First-principles data

| compound | symmetry | functional | density ρ [g/cm3] | energy above the lowest-energy combination of other phases [meV/atom] | crystal binding energy relative to isolated atoms [eV/atom] | density of states at the Fermi energy [per eV per atom] |
|---|---|---|---|---|---|---|
| ScTi₂N₃ | P-3m1, No. 164 | DFT-r2SCAN | 5.05 | 2 | 6.65 | 0.32 |